Computed values

## ZnAuAg2Ba [Imm2, no. 44]
r2SCAN meta-GGA results
remark: metallic, and in good metals electrons carry most of the heat
bulk/shear modulus ratio: 6.32
longitudinal speed of sound: 2.83 km/s
S-wave velocity VS: 1.02 km/s
average speed of sound: 1.16 km/s
θ_Debye: 120 K
κ_min: 0.33 W/m·K

## PdSb2F12 [P-1, no. 2]
r²SCAN+rVV10 results
bulk/shear modulus ratio: 2.03
longitudinal speed of sound: 2.83 km/s
S-wave velocity VS: 1.54 km/s
average speed of sound: 1.72 km/s
θ_Debye: 214 K
κ_min: 0.58 W/m·K

## Mg4Pt5Ga [P4/mmm]
r2SCAN meta-GGA results
remark: metallic, and in good metals electrons carry most of the heat
bulk/shear modulus ratio: 2.46
longitudinal speed of sound: 4.25 km/s
S-wave velocity VS: 2.18 km/s
average speed of sound: 2.45 km/s
θ_Debye: 293 K
κ_min: 0.78 W/m·K

## EuAl2Si2 [P-3m1]
r2SCAN meta-GGA results
remark: metallic, and in good metals electrons carry most of the heat
bulk/shear modulus ratio: 1.45
longitudinal speed of sound: 5.55 km/s
S-wave velocity VS: 3.33 km/s
average speed of sound: 3.68 km/s
θ_Debye: 394 K
κ_min: 0.88 W/m·K